{"formula": "LiCaYBr6", "sg": "P-31c", "case": "point defect Na_Ca", "xc": "r2SCAN+rVV10 with HSE06 band edges", "remark": "further charges may be stable", "zero phonon line (electron capture at charge 0) [eV]": 4.13, "relaxation energy (electron capture at charge 0) [eV]": 1.20, "mean phonon energy (electron capture at charge 0) [meV]": 20, "lower bound on the Huang Rhys factor (electron capture at charge 0)": 59.1, "classical barrier to nonradiative capture (electron capture at charge 0) [eV]": 1.77, "emission peak if radiative (electron capture at charge 0) [eV]": 2.92}
{"formula": "sodalite-type Mg4P6N12S", "case": "point defect O_N", "xc": "r2SCAN with HSE06 band edges", "zero phonon line (hole capture at charge -1) [eV]": 3.61, "relaxation energy (hole capture at charge -1) [eV]": 1.17, "mean phonon energy (hole capture at charge -1) [meV]": 82, "lower bound on the Huang Rhys factor (hole capture at charge -1)": 14.3, "classical barrier to nonradiative capture (hole capture at charge -1) [eV]": 1.27, "emission peak if radiative (hole capture at charge -1) [eV]": 2.44}
{"formula": "MgZnSe2", "sg": "Cm", "case": "point defect Li_Zn, 2a (0.75, 0, 0.25)", "xc": "r2SCAN+rVV10 with HSE06 band edges", "remark": "further charges may be stable", "zero phonon line (electron capture at charge 0) [eV]": 2.33, "relaxation energy (electron capture at charge 0) [eV]": 0.47, "mean phonon energy (electron capture at charge 0) [meV]": 28, "lower bound on the Huang Rhys factor (electron capture at charge 0)": 16.9, "classical barrier to nonradiative capture (electron capture at charge 0) [eV]": 1.84, "emission peak if radiative (electron capture at charge 0) [eV]": 1.86}
{"formula": "CsSmSiS4", "sg": "P212121", "case": "point defect Cs_Sm", "xc": "r2SCAN+rVV10 with HSE06 band edges", "zero phonon line (electron capture at charge -1) [eV]": 2.25, "relaxation energy (electron capture at charge -1) [eV]": 0.81, "mean phonon energy (electron capture at charge -1) [meV]": 32, "lower bound on the Huang Rhys factor (electron capture at charge -1)": 25.5, "classical barrier to nonradiative capture (electron capture at charge -1) [eV]": 0.64, "emission peak if radiative (electron capture at charge -1) [eV]": 1.44}
{"formula": "orthorhombic Ta3N5", "case": "point defect Ni_Ta, 8f lattice site located at 0, 0.13, 0.56", "xc": "DD-RSH-CAM", "zero phonon line (electron capture at charge -2) [eV]": 1.45, "relaxation energy (electron capture at charge -2) [eV]": 0.72, "mean phonon energy (electron capture at charge -2) [meV]": 59, "lower bound on the Huang Rhys factor (electron capture at charge -2)": 12.3, "classical barrier to nonradiative capture (electron capture at charge -2) [eV]": 0.18, "emission peak if radiative (electron capture at charge -2) [eV]": 0.73}
{"formula": "MgGeO3 ilmenite", "case": "point defect Al_Ge", "xc": "r2SCAN with HSE06 band edges", "remark": "further charges may be stable", "zero phonon line (electron capture at charge 0) [eV]": 4.25, "relaxation energy (electron capture at charge 0) [eV]": 1.39, "mean phonon energy (electron capture at charge 0) [meV]": 64, "lower bound on the Huang Rhys factor (electron capture at charge 0)": 21.8, "classical barrier to nonradiative capture (electron capture at charge 0) [eV]": 1.47, "emission peak if radiative (electron capture at charge 0) [eV]": 2.86}
{"formula": "Mg2TeSe", "sg": "I-42d", "case": "point defect N_Se", "xc": "r2SCAN+rVV10 with HSE06 band edges", "remark": "further charges may be stable", "zero phonon line (electron capture at charge 0) [eV]": 2.48, "relaxation energy (electron capture at charge 0) [eV]": 0.64, "mean phonon energy (electron capture at charge 0) [meV]": 21, "lower bound on the Huang Rhys factor (electron capture at charge 0)": 30.3, "classical barrier to nonradiative capture (electron capture at charge 0) [eV]": 1.31, "emission peak if radiative (electron capture at charge 0) [eV]": 1.83}
{"formula": "Zn2TeSe", "sg": "R3m", "case": "point defect V_Te", "xc": "r2SCAN+rVV10 with HSE06 band edges", "zero phonon line (hole capture at charge -2) [eV]": 1.29, "relaxation energy (hole capture at charge -2) [eV]": 0.32, "mean phonon energy (hole capture at charge -2) [meV]": 19, "lower bound on the Huang Rhys factor (hole capture at charge -2)": 16.5, "classical barrier to nonradiative capture (hole capture at charge -2) [eV]": 0.74, "emission peak if radiative (hole capture at charge -2) [eV]": 0.97}
{"formula": "Ca2ZrTiSi2O10", "sg": "P-1", "case": "point defect Li_Ca", "xc": "r2SCAN with HSE06 band edges", "remark": "further charges may be stable", "zero phonon line (electron capture at charge 0) [eV]": 3.91, "relaxation energy (electron capture at charge 0) [eV]": 1.50, "mean phonon energy (electron capture at charge 0) [meV]": 61, "lower bound on the Huang Rhys factor (electron capture at charge 0)": 24.5, "classical barrier to nonradiative capture (electron capture at charge 0) [eV]": 0.96, "emission peak if radiative (electron capture at charge 0) [eV]": 2.40}
{"formula": "tetrabasic lead sulfate (Pb5O4(SO4))", "case": "point defect Cu_i", "xc": "r2SCAN with HSE06 band edges", "zero phonon line (electron capture at charge +2) [eV]": 2.63, "relaxation energy (electron capture at charge +2) [eV]": 1.47, "mean phonon energy (electron capture at charge +2) [meV]": 38, "classical barrier to nonradiative capture (electron capture at charge +2) [eV]": 0.23, "emission peak if radiative (electron capture at charge +2) [eV]": 1.17, "emission width at 300 K (electron capture at charge +2) [eV]": 0.70}
{"formula": "LaPS4", "sg": "I41/acd", "case": "point defect Zr_La, 8a (0, 0.25, 0.38)", "xc": "r2SCAN+rVV10 with HSE06 band edges", "zero phonon line (hole capture at charge 0) [eV]": 2.41, "relaxation energy (hole capture at charge 0) [eV]": 0.51, "mean phonon energy (hole capture at charge 0) [meV]": 24, "lower bound on the Huang Rhys factor (hole capture at charge 0)": 21.2, "classical barrier to nonradiative capture (hole capture at charge 0) [eV]": 1.73, "emission peak if radiative (hole capture at charge 0) [eV]": 1.89}
{"formula": "LaVO4", "sg": "P21/c", "case": "point defect La_i", "xc": "r2SCAN with HSE06 band edges", "zero phonon line (hole capture at charge +2) [eV]": 3.38, "relaxation energy (hole capture at charge +2) [eV]": 0.82, "emission peak if radiative (hole capture at charge +2) [eV]": 2.56, "emission width at 300 K (hole capture at charge +2) [eV]": 0.59}
{"formula": "AgScSe2", "sg": "P-3m1", "case": "point defect F_Se", "xc": "r2SCAN with HSE06 band edges", "zero phonon line (hole capture at charge -1) [eV]": 0.97, "relaxation energy (hole capture at charge -1) [eV]": 0.36, "mean phonon energy (hole capture at charge -1) [meV]": 20, "lower bound on the Huang Rhys factor (hole capture at charge -1)": 17.8, "classical barrier to nonradiative capture (hole capture at charge -1) [eV]": 0.25, "emission peak if radiative (hole capture at charge -1) [eV]": 0.61}
{"formula": "CaSc2TiO6", "sg": "R3", "case": "point defect Tm_Ca", "xc": "r2SCAN with HSE06 band edges", "remark": "further charges may be stable", "zero phonon line (hole capture at charge 0) [eV]": 4.11, "relaxation energy (hole capture at charge 0) [eV]": 0.92, "mean phonon energy (hole capture at charge 0) [meV]": 71, "lower bound on the Huang Rhys factor (hole capture at charge 0)": 13.0, "classical barrier to nonradiative capture (hole capture at charge 0) [eV]": 2.76, "emission peak if radiative (hole capture at charge 0) [eV]": 3.19}
{"formula": "Ba2TiS4", "sg": "P21/m", "case": "point defect Ta_Ti", "xc": "r2SCAN+rVV10 with HSE06 band edges", "remark": "further charges may be stable", "zero phonon line (hole capture at charge 0) [eV]": 2.69, "relaxation energy (hole capture at charge 0) [eV]": 0.44, "mean phonon energy (hole capture at charge 0) [meV]": 31, "lower bound on the Huang Rhys factor (hole capture at charge 0)": 14.2, "classical barrier to nonradiative capture (hole capture at charge 0) [eV]": 2.85, "emission peak if radiative (hole capture at charge 0) [eV]": 2.25}
{"formula": "AuGaS2", "sg": "Cc", "case": "Fe on Ga's site", "xc": "r2SCAN with HSE06 band edges", "zero phonon line (electron capture at charge 0) [eV]": 1.38, "relaxation energy (electron capture at charge 0) [eV]": 0.16, "mean phonon energy (electron capture at charge 0) [meV]": 32, "lower bound on the Huang Rhys factor (electron capture at charge 0)": 5.0, "classical barrier to nonradiative capture (electron capture at charge 0) [eV]": 2.39, "emission peak if radiative (electron capture at charge 0) [eV]": 1.22}
{"formula": "MgGeAs2", "sg": "I-42d", "case": "Cr on Mg's site", "xc": "DFT-HSE06", "zero phonon line (hole capture at charge -1) [eV]": 1.29, "relaxation energy (hole capture at charge -1) [eV]": 0.11, "emission peak if radiative (hole capture at charge -1) [eV]": 1.17, "emission width at 300 K (hole capture at charge -1) [eV]": 0.18}
{"formula": "BiScO3", "sg": "R3c", "case": "point defect V_O", "xc": "r2SCAN with HSE06 band edges", "remark": "further charges may be stable", "zero phonon line (hole capture at charge 0) [eV]": 2.48, "relaxation energy (hole capture at charge 0) [eV]": 0.83, "mean phonon energy (hole capture at charge 0) [meV]": 41, "lower bound on the Huang Rhys factor (hole capture at charge 0)": 20.1, "classical barrier to nonradiative capture (hole capture at charge 0) [eV]": 0.83, "emission peak if radiative (hole capture at charge 0) [eV]": 1.65}
{"formula": "Nb9O21(PO4)", "sg": "I-4", "case": "point defect O_i", "xc": "r2SCAN with HSE06 band edges", "remark": "By its imaginary polar vibration the perfect crystal would distort at 0 K, and these numbers are for the undistorted form", "zero phonon line (electron capture at charge +1) [eV]": 2.15, "relaxation energy (electron capture at charge +1) [eV]": 1.75}
{"formula": "Sr3Al3Ge2SbO14", "sg": "P321", "case": "point defect As_Ge", "xc": "r2SCAN with HSE06 band edges", "zero phonon line (hole capture at charge -1) [eV]": 3.64, "relaxation energy (hole capture at charge -1) [eV]": 1.59, "mean phonon energy (hole capture at charge -1) [meV]": 54, "classical barrier to nonradiative capture (hole capture at charge -1) [eV]": 0.66, "emission peak if radiative (hole capture at charge -1) [eV]": 2.04, "emission width at 300 K (hole capture at charge -1) [eV]": 0.78}
{"formula": "Au(SeO3)Cl", "sg": "P-1", "case": "point defect O_i", "xc": "r2SCAN+rVV10 with HSE06 band edges", "remark": "further charges may be stable", "zero phonon line (electron capture at charge +1) [eV]": 2.22, "relaxation energy (electron capture at charge +1) [eV]": 1.26, "emission peak if radiative (electron capture at charge +1) [eV]": 0.95, "emission width at 300 K (electron capture at charge +1) [eV]": 0.62}
{"formula": "DyBi2O4I", "sg": "P4/mmm", "case": "point defect V_Dy", "xc": "r2SCAN with HSE06 band edges", "zero phonon line (electron capture at charge -2) [eV]": 1.67, "relaxation energy (electron capture at charge -2) [eV]": 0.91, "mean phonon energy (electron capture at charge -2) [meV]": 37, "lower bound on the Huang Rhys factor (electron capture at charge -2)": 24.4, "classical barrier to nonradiative capture (electron capture at charge -2) [eV]": 0.16, "emission peak if radiative (electron capture at charge -2) [eV]": 0.75}
{"formula": "Cs2Rb3Br5", "sg": "C2/m", "case": "interstitial H", "xc": "r2SCAN+rVV10 with HSE06 band edges", "zero phonon line (hole capture at charge -1) [eV]": 2.95, "relaxation energy (hole capture at charge -1) [eV]": 1.00, "mean phonon energy (hole capture at charge -1) [meV]": 13, "lower bound on the Huang Rhys factor (hole capture at charge -1)": 77.6, "classical barrier to nonradiative capture (hole capture at charge -1) [eV]": 0.96, "emission peak if radiative (hole capture at charge -1) [eV]": 1.96}
{"formula": "Zr3O3N2", "sg": "Cmcm", "case": "Ni on Zr's site, site 4c at 0 0.19 0.25", "xc": "r2SCAN with HSE06 band edges", "zero phonon line (electron capture at charge -1) [eV]": 2.44, "relaxation energy (electron capture at charge -1) [eV]": 0.89, "mean phonon energy (electron capture at charge -1) [meV]": 67, "lower bound on the Huang Rhys factor (electron capture at charge -1)": 13.3, "classical barrier to nonradiative capture (electron capture at charge -1) [eV]": 0.67, "emission peak if radiative (electron capture at charge -1) [eV]": 1.55}